First-principles data

| Compound | Theory | Remark | Result |
|---|---|---|---|
| Pm-3m ZrIr3(100)/P63mc InN(10-10) interface | r2SCAN+rVV10 | this method failed a lab check: work of separation | work of separation (WoS) 2.98 J/m² |
| R-3c Zr3O(10-11) on P63/mmc AuSn(10-10) | r2SCAN+rVV10 | - | work of separation (WoS) 2.96 J/m²; shortest nearest-neighbor distance across the interface 2.77 angstrom; Φ(Zr3O) − Φ(AuSn) -1.20 eV |
| P63/mmc Hf(0001)/P-3m1 La2O2S(0001) interface, lattice match 2 | r2SCAN+rVV10 | this method failed a lab check: work of separation | work of separation (WoS) 1.99 J/m² |
| P43212 SiO2(100)/F-43m InP(111)A interface, lattice match 2 | r2SCAN+rVV10 | - | work of separation (WoS) 1.53 J/m²; shortest nearest-neighbor distance across the interface 1.59 angstrom; interface dipole barrier 1.45 eV |
| I4/mmm In(110) on I4/mmm La2BiO2(103) | r2SCAN+rVV10 | - | work of separation (WoS) 0.843 J/m²; shortest nearest-neighbor distance across the interface 2.31 angstrom; Φ(In) − Φ(La2BiO2) 0.579 eV |
| P6/mmm YSi2(10-10)/Fddd Ag2SO4(011) interface | r2SCAN+rVV10 | this method failed a lab check: work of separation | work of separation (WoS) 1.32 J/m² |
| I-42d MgGeAs2(001)/R3m CsGeI3(11-20) interface | r2SCAN+rVV10 | - | work of separation (WoS) 0.670 J/m²; shortest nearest-neighbor distance across the interface 2.54 angstrom; interface dipole barrier -0.664 eV |
| R-3 Mo3Te4(10-11)/F-43m BAs(110) interface | r2SCAN+rVV10 | this method failed a lab check: work of separation | work of separation (WoS) 0.65 J/m² |
| P4/mbm Hf3Ge2(110) on Fm-3m CaF2(111) | r2SCAN+rVV10 | this method failed a lab check: work of separation | work of separation (WoS) 1.01 J/m² |
| Fm-3m CoSi2(110) on Pcca BiGaO3(001) | r2SCAN+rVV10 | this method failed a lab check: work of separation | work of separation (WoS) 1.44 J/m² |
| R-3m Sb2Te3(0001)/P63/mmc MoTe2(0001) interface | r2SCAN+rVV10 | - | work of separation (WoS) 0.285 J/m²; shortest nearest-neighbor distance across the interface 3.77 angstrom; interface dipole barrier 0.00910 eV |
| Fm-3m NaF(100)/I-42d AgGaSe2(110) interface | r2SCAN+rVV10 | - | work of separation (WoS) 0.24 J/m²; shortest nearest-neighbor distance across the interface 1.90 angstrom; interface dipole barrier -1.47 eV |